Calculated properties

- Sr₂TiTaO₆ (P4/mmm): r2SCAN+U average Bader charge of Sr 1.63 e, average Bader charge of Ti 2.17 e, average Bader charge of Ta 2.87 e, average Bader charge of O -1.38 e
- SrCaZn₂ (Pmc2₁): r²SCAN average Bader charge of Sr 1.26 e, average Bader charge of Ca 1.30 e, average Bader charge of Zn -1.28 e
- Au₄ZnGa₂ (R3̄m): r²SCAN average Bader charge of Au -0.52 e, average Bader charge of Zn 0.65 e, average Bader charge of Ga 0.72 e
- Ba₂MgB₂S₆ (C2/m): r²SCAN average Bader charge of Ba 1.53 e, average Bader charge of Mg 1.71 e, average Bader charge of B 1.77 e, average Bader charge of S -1.39 e
- LaRhAgSn₂ (P4/nmm): r²SCAN average Bader charge of La 1.58 e, average Bader charge of Rh -1.16 e, average Bader charge of Ag -0.44 e, average Bader charge of Sn 0.01 e
- Rb2PtF4 (P4/mmm): r²SCAN average Bader charge of Rb 0.91 e, average Bader charge of Pt 1.00 e, average Bader charge of F -0.70 e
- FePt2Cu (P4/mmm): r²SCAN average Bader charge of Fe 0.94 e, average Bader charge of Pt -0.63 e, average Bader charge of Cu 0.32 e
- Y₆AuTe₅ (C2/m): r2SCAN+rVV10 average Bader charge of Y 1.71 e, average Bader charge of Au -2.78 e, average Bader charge of Te -1.50 e
- Rb2FeCrSe4 (Fddd): r2SCAN+rVV10 average Bader charge of Rb 0.82 e, average Bader charge of Fe 0.91 e, average Bader charge of Cr 1.14 e, average Bader charge of Se -0.92 e
- PrFe(CN)₆·4H₂O (Cmcm): r2SCAN+rVV10 average Bader charge of Pr 2.38 e, average Bader charge of Fe 1.22 e, average Bader charge of C 0.88 e, average Bader charge of O -1.25 e, average Bader charge of N -1.49 e, average Bader charge of H 0.63 e
- WCoNi₄ (C2/m): r²SCAN average Bader charge of W 0.74 e, average Bader charge of Co 0.12 e, average Bader charge of Ni -0.21 e
- FeRhS4 (P21/c): r²SCAN average Bader charge of Fe 0.80 e, average Bader charge of Rh 0.53 e, average Bader charge of S -0.33 e
- Sr8Pt2Au (C2/m): r²SCAN average Bader charge of Sr 0.97 e, average Bader charge of Pt -2.66 e, average Bader charge of Au -2.41 e
- YRhCu₄ (F4̄3m): r²SCAN average Bader charge of Y 1.69 e, average Bader charge of Rh -0.78 e, average Bader charge of Cu -0.23 e
- InHfSbO₆ (P3̄1c): r²SCAN average Bader charge of In 2.06 e, average Bader charge of Hf 2.72 e, average Bader charge of Sb 3.06 e, average Bader charge of O -1.31 e
- CaZn17Al (R3m): r²SCAN average Bader charge of Ca 1.32 e, average Bader charge of Zn -0.11 e, average Bader charge of Al 0.54 e
- Cs₂Li₂UTe₄ (C2/m): r2SCAN+rVV10 average Bader charge of Cs 0.76 e, average Bader charge of Li 0.87 e, average Bader charge of U 1.79 e, average Bader charge of Te -1.26 e
- C₆H₁₈FeHgN₄Sb₂Se₅ (P1̄): r2SCAN+rVV10 average Bader charge of Se -0.72 e
- Y4GeSeS2 (P2/m): r²SCAN average Bader charge of Y 1.75 e, average Bader charge of Ge -2.14 e, average Bader charge of Se -1.56 e, average Bader charge of S -1.65 e
- Nb₄SiC₂As (P6̄m2): r²SCAN average Bader charge of Nb 1.43 e, average Bader charge of Si -0.93 e, average Bader charge of C -1.85 e, average Bader charge of As -1.11 e
- MnPt₄CuGa₂ (P4/mmm): r²SCAN average Bader charge of Mn 1.03 e, average Bader charge of Pt -0.78 e, average Bader charge of Cu 0.37 e, average Bader charge of Ga 0.85 e
- BaMnGa3 (Pm-3m): r²SCAN average Bader charge of Ba 1.18 e, average Bader charge of Mn -0.04 e, average Bader charge of Ga -0.38 e
- MnCu₈ (I4/mmm): r²SCAN average Bader charge of Mn 0.70 e, average Bader charge of Cu -0.09 e
- NbVGeC (P3̄m1): r²SCAN average Bader charge of Nb 1.36 e, average Bader charge of V 1.28 e, average Bader charge of Ge -0.83 e, average Bader charge of C -1.81 e
- C₆H₁₁NO₂ (P2₁/c): r2SCAN+rVV10 average Bader charge of C 0.41 e, average Bader charge of H 0.12 e, average Bader charge of O -1.24 e, average Bader charge of N -1.33 e
- Zn₂Ga₂O₅ (R3m): r²SCAN average Bader charge of Zn 1.30 e, average Bader charge of Ga 1.97 e, average Bader charge of O -1.31 e
- Mn₄Sb₃Te (P6̄m2): r²SCAN average Bader charge of Mn 0.75 e, average Bader charge of Sb -0.68 e, average Bader charge of Te -0.94 e
- SrAu₃Ga₂ (C2/m): r²SCAN average Bader charge of Sr 1.45 e, average Bader charge of Au -0.76 e, average Bader charge of Ga 0.41 e
- Hf₃Fe₄Ge₂Si₂ (Immm): r²SCAN average Bader charge of Hf 1.59 e, average Bader charge of Fe -0.21 e, average Bader charge of Ge -1.25 e, average Bader charge of Si -0.70 e
- FeRh₂Ir (I4/mmm): r²SCAN average Bader charge of Fe 0.79 e, average Bader charge of Rh -0.18 e, average Bader charge of Ir -0.42 e
- Pt₇Ag₃ (Amm2): r²SCAN average Bader charge of Pt -0.12 e, average Bader charge of Ag 0.27 e
- Ti₂RhAu₆ (C2/m): r²SCAN average Bader charge of Ti 1.59 e, average Bader charge of Rh -0.43 e, average Bader charge of Au -0.46 e